{"formula": "(10-11)-oriented Ru4Zr3Sb surface", "sg": "R-3m", "case": "Sb-terminated, with Ru beneath", "xc": "r²SCAN", "work function φ [eV]": 4.13}
{"formula": "Ga3NPSb", "sg": "Imm2", "case": "(100) surface, 5.5 Å film", "xc": "r²SCAN", "work function φ [eV]": 4.60}